We ran PBEsol on Ru2Pt7 in P-31m and found that its volume of the unit cell is 131.8 Å³, its number of formula units Z is 1 and its volume per atom is 14.65 Å³.
We ran MACE-MPA-0 (machine-learned potential) on ordered MnAl<sub>2.5</sub>Ga<sub>0.5</sub> in Pnnm, no. 58 and found that its conventional cell volume (16 atoms) is 257.8 Å³ and its volume per atom is 16.11 Å³.
We ran PBEsol on In<sub>3</sub>Lu<sub>5</sub> in P6<sub>3</sub>/mcm, no. 193 and found that its unit cell volume (16 atoms) is 415.5 Å³.
When monoclinic indium germanate is calculated with SevenNet-l3i5 (machine-learned potential), the conventional cell volume is 296.8 Å³ and the number of formula units Z is 2.
When Pb<sub>2</sub>HgMgAs<sub>4</sub> in I-4, no. 82 is calculated with GAM, the volume of the conventional unit cell is 520.2 Å³ and the number of formula units Z is 2.
When AuCa<sub>2</sub>Si<sub>3</sub> in Fmmm, no. 69 is calculated with r²SCAN, the cell volume (Z = 8) is 1019 Å³.
We ran r²SCAN on ZnBa<sub>2</sub>SeO<sub>6</sub> in Fm-3m, no. 225 and found that its unit cell volume (40 atoms) is 507.9 Å³.
When Sb3AsTe3 in R-3m is calculated with r²SCAN+D4, the volume of the conventional unit cell (hexagonal axes, 42 atoms) is 1292 Å³.
We ran HSE06 on In<sub>2</sub>PSb in C2/m, no. 12 and found that its unit cell volume is 193.6 Å³ and its number of formula units Z is 2.
When kesterite CZTS is calculated with r²SCAN+rVV10, the unit cell volume (Z = 2) is 313.3 Å³.
We ran PET-OMat-S (machine-learned potential) on B20 ruthenium monosilicide and found that its conventional cell volume (8 atoms) is 106.0 Å³ and its volume per atom is 13.26 Å³.
We ran r²SCAN on LiHf7Si7Te7 in C2/c and found that its unit cell volume (88 atoms) is 2072 Å³.
When AlBiSb<sub>2</sub>Te<sub>6</sub> in R3m, no. 160 is calculated with rev-vdW-DF2, the unit cell volume (hexagonal axes, 30 atoms) is 951.7 Å³ and the volume per atom is 31.72 Å³.
We ran r²SCAN on Zn<sub>2</sub>SeTe in Pmm2, no. 25 and found that its cell volume V is 306.8 Å³ and its number of formula units Z is 3.
When ScLaAl2Si2 in P-3m1 is calculated with TM, the volume of the unit cell is 118.4 Å³ and the number of atoms in the cell is 6.
When PbSnO3 in Cmcm is calculated with r²SCAN, the cell volume is 282.0 Å³, the number of atoms in the cell is 20 and the volume per atom is 14.10 Å³.